tetragonal AlAuTe₂ (I4̄2d)
functional: Boltzmann equation in r2SCAN+rVV10
mean ratio of phonon line width to phonon frequency at 300 K (DFT-BTE, r2SCAN): 13.05 %

monoclinic AgTl₃Te₂ (P2₁/c)
functional: Boltzmann equation in r2SCAN+rVV10
mean ratio of phonon line width to phonon frequency at 300 K (DFT-BTE, r2SCAN): 12.60 %